Crystal; Symmetry; Functional; Result
monoclinic SiAs; C2/m; r2SCAN+rVV10; "unit cell volume 548.6 Å³; number of atoms in the cell 24"
Cd3TeSe2; Fdd2; r2SCAN+rVV10; "cell volume (Z = 16) 2910 Å³; volume per atom 30.31 Å³"
MgCd5S6; P3m1, trigonal; PBE+D3(BJ); "unit cell volume 295.3 Å³; number of formula units Z 1"
Cd2SeTe; P-4m2, tetragonal; r2SCAN+rVV10+SOC; "cell volume 125.6 Å³; number of formula units Z 1"
gamma′-gallium selenide; -; rev-vdW-DF2; "volume of the unit cell (hexagonal axes) 300.3 Å³; number of atoms in the cell 12; volume per atom 25.02 Å³"
Hg2CdSeTe2; Cm, monoclinic; Stillinger-Weber (force field); unit-cell volume (12 atoms) 381.3 Å³
Ca2LaPt2PdCd3; Amm2; r²SCAN; "volume of the conventional unit cell 408.8 Å³; number of atoms in the cell 18"
Zn17Ga2; R-3m, rhombohedral; r²SCAN; unit cell volume (hexagonal axes, Z = 3) 890.9 Å³
La3NiGaS7; P6_3, hexagonal; r²SCAN; "unit cell volume 545.8 Å³; number of atoms in the cell 24; volume per atom 22.74 Å³"
RbK2LaCl6; R3, rhombohedral; r2SCAN+rVV10; unit cell volume (hexagonal axes, Z = 3) 1047 Å³
Al3P2As; P3m1, trigonal; TPSS; unit-cell volume (12 atoms) 258.2 Å³
CrGe2; P6_222, hexagonal; GGA-PBEsol; "unit cell volume 121.2 Å³; number of atoms in the cell 9"
ScSbF6; R-3, rhombohedral; r²SCAN; "unit-cell volume (hexagonal axes) 405.8 Å³; number of formula units Z 3"
Sr5Ge2Bi2; Cmce, orthorhombic; r2SCAN+rVV10; "unit cell volume 1247 Å³; number of atoms in the cell 36"
BiSc2O5; Pc, monoclinic; r2SCAN+rVV10; "volume of the conventional unit cell 820.5 Å³; number of atoms in the cell 64"
Zn5S3Se2; C2, monoclinic; r²SCAN; "cell volume V 415.5 Å³; number of formula units Z 2"
alpha-cadmium sulphate; -; GGA-PBE; unit cell volume (12 atoms) 156.4 Å³
PbCu2SiS4; P3_121, trigonal; r²SCAN; "unit cell volume 478.8 Å³; number of formula units Z 3"
K4OBr2; I4/mmm; rev-vdW-DF2; "conventional cell volume 431.8 Å³; number of formula units Z 2"
MoAgZn2; P4/mmm; GGA-PBEsol; volume of the conventional unit cell (4 atoms) 58.62 Å³
Ba2PbWO6; R-3; HSE; conventional cell volume (hexagonal axes, Z = 3) 483.3 Å³
AgGaSe2; C2; r²SCAN; "unit cell volume 198.6 Å³; number of formula units Z 2; volume per atom 24.83 Å³"
Au4Cu3; I4/mmm, tetragonal; GGA-PBEsol; "volume of the conventional unit cell 204.3 Å³; number of formula units Z 2"
Mg8MoCd7GaSn15As32; P1, triclinic; r2SCAN+rVV10; "unit-cell volume 1749 Å³; number of formula units Z 1; volume per atom 27.33 Å³"
Y3As2Bi; P-3m1, trigonal; r2SCAN+D3(BJ)-ATM; "cell volume V 158.8 Å³; number of formula units Z 1"
4H-gold; P6_3/mmc, hexagonal; GGA-PBEsol; "unit cell volume 69.19 Å³; number of atoms in the cell 4"
TaNbV2C2; P3m1, trigonal; MACE-MPA-0 (machine-learned potential); "cell volume 75.53 Å³; number of formula units Z 1"
K2PbSn2Se4; C2/m, monoclinic; GGA-PBEsol; "unit cell volume 543.3 Å³; number of atoms in the cell 18"
Ni2C; I4/mcm, tetragonal; GGA-PBE; conventional cell volume (12 atoms) 106.5 Å³
CuAu-I ordered InGaAs2; P-4m2, tetragonal; GGA-PBEsol; "unit cell volume 102.0 Å³; number of formula units Z 1"
La3Si2; P4/mbm, tetragonal; vdW-DF3-opt2; unit cell volume (Z = 2) 272.5 Å³
Zr2CN; C2/m, monoclinic; GGA-PBE; unit cell volume (Z = 4) 201.8 Å³